According to r²SCAN, neutral antisite ruthenium on the titanium sublattice in barium titanium ruthenium oxide Ba₂TiRuO₆ [Fm3̄m] (cell size N_atoms = 40) has a N(E) within ~0.4 eV of EF of 0.608 states/eV per atom.
According to TM, a neutral Al vacancy (next to 2 Al, 8 Cu and 1 Ni) in NiCu5Al4 [Cm] (30-atom cell) has a N(E) within ~0.4 eV of EF of 0.349 states/eV per atom.
At the AM05 level, a gallium-on-germanium substitution in yttrium nickel aluminum germanide Y₃NiAl₃Ge₂ [P31m] (1 out of 6) shows a N(E) within ~0.4 eV of EF of 0.440 states/eV per atom.
At the HISS level, Ti3GaN2 [P63/mmc] shows a N(E) within ~0.4 eV of EF of 0.372 states/eV per atom.
At the HSE06+D3(BJ) level, Mo3Re2S10 [Cm] (remark: doubtful: the average over energy may be far from the value at the Fermi level itself, and can even change the other way) shows a N(E) within ~0.4 eV of EF of 0.142 states/eV per atom.
According to r2SCAN+SOC, SrCaPt2Ga [C2] has a N(E) within ~0.4 eV of EF of 0.394 states/eV per atom and an energy of mixing ΔE_mix (reference states: Ca₂Pt₂Ga and Sr₂Pt₂Ga, both in space group Immm) of 10.40 meV/atom.
According to PBEsol, Co4AlIn2Ge [Pmmm] has a N(E) within ~0.4 eV of EF of 0.632 states/eV per atom, a spin polarization around the Fermi energy of 5.51 % and a maximum atom-resolved spin moment of 0.626 μB.
At the r2SCAN+SOC level, the neptunium sulfide NpS [Fm3̄m] shows a N(E) within ~0.4 eV of EF of 1.362 states/eV per atom, a maximum atom-resolved spin moment of 3.369 μB and a maximum magnitude of the site-projected orbital moment of 1.537 μB. As measured, it has an ordered moment of 0.9 μB (for Np, 4.2 K).
According to GFN1-xTB (tight binding), a neutral sulfur vacancy defect (site 6 of 8) in tantalum tungsten molybdenum sulfide TaW₂MoS₈ [P1] (cell size N_atoms = 24) (remark: doubtful: the average over energy may be far from the value at the Fermi level itself, and can even change the other way) has a N(E) within ~0.4 eV of EF of 0.104 states/eV per atom.
According to HSE06, Al4P3N [Pm-3m] has a N(E) within ~0.4 eV of EF of 0.189 states/eV per atom.
At the PBEsol level, TiEuO₃Cl [C2/m] shows a N(E) within ~0.4 eV of EF of 1.092 states/eV per atom, a spin polarization around the Fermi energy of 99.88 % and a maximum atom-resolved spin moment of 6.021 μB.
According to LDA, SiSe₂F₅ [C2/m] has a N(E) within ~0.4 eV of EF of 0.151 states/eV per atom.
At the LDA level, a neutral nitrogen vacancy defect (next to 6 Ta) in tantalum molybdenum nitride Ta₂MoN₃ [P6̄m2] (cell size N_atoms = 24) shows a N(E) within ~0.4 eV of EF of 0.378 states/eV per atom.
At the r2SCAN+SOC level, NbW2Mo9 [Immm] (+1.5% biaxial strain in the (010) plane) shows a N(E) within ~0.4 eV of EF of 0.537 states/eV per atom and a mean biaxial stress (tension positive) of 6.353 GPa.
At the LDA level, the Fe-Pd-Au compound FePd₂Au [P4/mmm] (collinear up-up-down state) shows a N(E) within ~0.4 eV of EF of 0.836 states/eV per atom, a spin polarization around the Fermi energy of -10.75 %, a maximum atom-resolved spin moment of 2.913 μB and a relative energy ΔE (FM start = 0) of 91.79 meV per Fe atom.
At the r2SCAN+SOC level, a tantalum-on-vanadium substitution in V-Cr compound V₃Cr₄ [R3̄] (1 out of 12) shows a N(E) within ~0.4 eV of EF of 0.857 states/eV per atom.
At the r²SCAN level, a neutral molybdenum vacancy defect in hafnium tungsten molybdenum silicide HfWMo₂Si₈ [Cmmm] (cell size N_atoms = 24) shows a N(E) within ~0.4 eV of EF of 0.286 states/eV per atom.
According to WC, Cu3ZnAl2 [Imma] (-2.4% biaxial strain in the (001) plane) has a N(E) within ~0.4 eV of EF of 0.180 states/eV per atom.
At the BEEF-vdW level, Pd3Ag [Cmmm] shows a N(E) within ~0.4 eV of EF of 1.178 states/eV per atom.
According to r²SCAN, a strontium-on-lanthanum substitution (site 3 of 5) in La-In-Al compound La₁₂In₃Al [P4/mmm] (1 out of 24) has a N(E) within ~0.4 eV of EF of 1.142 states/eV per atom.
According to vdW-DF-cx, the nickel germanide NiGe₂ [Cmce] (strained +2.25% in shear between [100] and [010]) has a N(E) within ~0.4 eV of EF of 0.369 states/eV per atom.
At the HSE06+D3(BJ) level, the tantalum tin sulfide TaSn₃S₈ [P3̄m1] (-1.5% biaxial (0001) strain at constant perpendicular cell length) shows a N(E) within ~0.4 eV of EF of 0.119 states/eV per atom.
At the HSE06 level, Ge₃Si₇C₂ [Cm] shows a N(E) within ~0.4 eV of EF of 0.022 states/eV per atom.
According to HSE06, yttrium at a substitutional site in rhombohedral Sb (x_Y = 6.25%) has a N(E) within ~0.4 eV of EF of 0.103 states/eV per atom.
At the HSE06 level, the platinum nickel selenide Pt₃NiSe₈ [R3̄m] shows a N(E) within ~0.4 eV of EF of 0.086 states/eV per atom.
At the PBEsol level, the rubidium molybdenum bromide RbMoBr₆ [R3̄m] shows a N(E) within ~0.4 eV of EF of 0.499 states/eV per atom, a spin polarization around the Fermi energy of 74.48 % and a maximum atom-resolved spin moment of 0.877 μB.
According to PBEsol, the titanium vanadium aluminum carbide Ti₃V₃Al₂C₄ [P3̄m1] has a N(E) within ~0.4 eV of EF of 0.411 states/eV per atom, a shear modulus (VRH average) of 147.9 GPa, a VRH-averaged elastic modulus E of 350.4 GPa, an elastic constant C11 of 391.0 GPa, an elastic constant C12 of 78.74 GPa and an elastic constant C13 of 97.28 GPa.
According to BEEF-vdW, Ni₃Co₃Ge₂Si₄ [Pm] (under 4 GPa pressure) (remark: doubtful: the average over energy may be far from the value at the Fermi level itself, and can even change the other way) has a N(E) within ~0.4 eV of EF of 0.548 states/eV per atom.
According to PBEsol+D3, Ag substituting for Cu (site 1 of 2) in SrCu3 [R-3m] (8.33% Ag) has a N(E) within ~0.4 eV of EF of 0.401 states/eV per atom.
At the mBEEF level, C24H12Cl4N4O2S8 [P-1] (at 2 GPa) shows a N(E) within ~0.4 eV of EF of 0.073 states/eV per atom.
At the r²SCAN level, the V-Co-Ga compound VCo₂Ga [Fm3̄m] shows a N(E) within ~0.4 eV of EF of 0.364 states/eV per atom and a maximum atom-resolved spin moment of 1.113 μB.
At the HSE06 level, Al₂Ga₄N₄SbP [Cm] (ε_biax = +1.5% in the (100) plane) shows a N(E) within ~0.4 eV of EF of 0.049 states/eV per atom, an E_strained − E_unstrained of 6.303 meV/atom and a mean biaxial stress (tension positive) of 4.508 GPa.